First-principles data

- TiPtGa in #194: r2SCAN meta-GGA bare conduction-electron plasma energy E_p 3.59 eV, minimum unscreened ħω_p over polarizations 3.50 eV, localised surface plasmon Q factor (−ε_1/ε_2) for 633 nm light 0.02, α_s (opaque sample) 42 %, light transmittance τ_v of a 10 nm layer 26 %, average imaginary part of the interband relative permittivity (800–2500 nm) 36
- ScMgAu4 in #12: r2SCAN meta-GGA bare conduction-electron plasma energy E_p 5.61 eV, minimum unscreened ħω_p over polarizations 5.34 eV, energy of the lowest plasmon mode 10.45 eV, localised surface plasmon Q factor (−ε_1/ε_2) for 633 nm light 0.27, α_s (opaque sample) 42 %, light transmittance τ_v of a 10 nm layer 33 %
- Y6GaP2Se3 in #12: r2SCAN meta-GGA bare conduction-electron plasma energy E_p 3.08 eV, minimum unscreened ħω_p over polarizations 2.75 eV, energy of the lowest plasmon mode 16.24 eV, α_s (opaque sample) 62 %, light transmittance τ_v of a 10 nm layer 58 %, spectral width of the hyperbolic regime 0.00 eV
- TiRh6Al5 in #65: r2SCAN meta-GGA bare conduction-electron plasma energy E_p 3.53 eV, minimum unscreened ħω_p over polarizations 3.31 eV, energy of the lowest plasmon mode 19.66 eV, α_s (opaque sample) 51 %, light transmittance τ_v of a 10 nm layer 30 %, spectral width of the hyperbolic regime 0.00 eV
- SrYMg6 in Amm2: r2SCAN meta-GGA bare conduction-electron plasma energy E_p 3.94 eV, minimum unscreened ħω_p over polarizations 3.84 eV, energy of the lowest plasmon mode 10.51 eV, localised surface plasmon Q factor (−ε_1/ε_2) for 633 nm light 1.2, α_s (opaque sample) 29 %, light transmittance τ_v of a 10 nm layer 37 %
- Ti2NbPd in #123: r2SCAN meta-GGA bare conduction-electron plasma energy E_p 5.05 eV, minimum unscreened ħω_p over polarizations 4.37 eV, energy of the lowest plasmon mode 11.14 eV, localised surface plasmon Q factor (−ε_1/ε_2) for 633 nm light 0.43, α_s (opaque sample) 32 %, light transmittance τ_v of a 10 nm layer 18 %
- WRh2Pt2 in #12: r2SCAN meta-GGA bare conduction-electron plasma energy E_p 4.63 eV, minimum unscreened ħω_p over polarizations 4.27 eV, localised surface plasmon Q factor (−ε_1/ε_2) for 633 nm light 0.05, α_s (opaque sample) 31 %, light transmittance τ_v of a 10 nm layer 8 %, spectral width of the hyperbolic regime 0.00 eV
- Mg7Au2Sn in #139: r2SCAN meta-GGA bare conduction-electron plasma energy E_p 5.69 eV, minimum unscreened ħω_p over polarizations 5.37 eV, energy of the lowest plasmon mode 10.24 eV, localised surface plasmon Q factor (−ε_1/ε_2) for 633 nm light 0.09, α_s (opaque sample) 31 %, light transmittance τ_v of a 10 nm layer 14 %
- LaYRh2Ga2 in #164: r2SCAN meta-GGA bare conduction-electron plasma energy E_p 4.51 eV, minimum unscreened ħω_p over polarizations 3.17 eV, energy of the lowest plasmon mode 13.30 eV, localised surface plasmon Q factor (−ε_1/ε_2) for 633 nm light 0.11, α_s (opaque sample) 39 %, light transmittance τ_v of a 10 nm layer 27 %
- Y3Ag4Si4 in Immm: r2SCAN meta-GGA bare conduction-electron plasma energy E_p 3.41 eV, minimum unscreened ħω_p over polarizations 2.45 eV, energy of the lowest plasmon mode 13.90 eV, α_s (opaque sample) 49 %, light transmittance τ_v of a 10 nm layer 39 %, spectral width of the hyperbolic regime 0.00 eV
- Sr3Ge2N2 in #11: r2SCAN meta-GGA bare conduction-electron plasma energy E_p 2.29 eV, minimum unscreened ħω_p over polarizations 0.50 eV, energy of the lowest plasmon mode 1.32 eV, interband transition threshold 1.71 eV, width of the transparency window above the plasmon 0.39 eV, α_s (opaque sample) 69 %
- Sn4Bi2P in #166: r²SCAN+rVV10 bare conduction-electron plasma energy E_p 5.11 eV, minimum unscreened ħω_p over polarizations 3.86 eV, energy of the lowest plasmon mode 14.46 eV, localised surface plasmon Q factor (−ε_1/ε_2) for 633 nm light 1.4, α_s (opaque sample) 17 %, light transmittance τ_v of a 10 nm layer 13 %